hexagonal Pd$_{5}$AuSn$_{3}$ (P6$_{3}$/mcm) by DFT-r2SCAN → Fermi-level density of states g(E$_{F}$) in the presence of SOC 0.28 per eV per atom
tetragonal Ru$_{2}$Ga$_{3}$ (I4/mmm), +1.5% [100] uniaxial strain by DFT-r2SCAN → cell length c 14.18 Å, density 9.856 g/cc, nearest-neighbor distance averaged over all atoms 2.583 Å, shortest Ru–neighbor distance in the first coordination shell 2.561 Å, maximum first-shell bond length around ruthenium 3.157 Å, ⟨ε$_{⊥}$⟩ -0.455 %
tetragonal ScTaRu (I4/mmm), recoil-free γ-ray resonance absorption by ruthenium-99 by DFT-r2SCAN → isomer shift at Ru nuclei with respect to a metallic Ru absorber 0.04 mm/s, Ru quadrupole coupling constant -0.07 mm/s, main component V$_{zz}$ of the EFG tensor at Ru -0.93 ×10²¹ V/m², η$_{Q}$(Ru) 0.00
monoclinic BiNi$_{2}$BP$_{2}$O$_{10}$ (P2$_{1}$/m), temperature: 600 K by r²SCAN+U → lattice thermal conductivity (κ$_{l}$) along [100] 2.0 W m⁻¹ K⁻¹, lattice contribution to the b-axis thermal conductivity 1.6 W m⁻¹ K⁻¹, c-axis lattice thermal conductivity 2.0 W m⁻¹ K⁻¹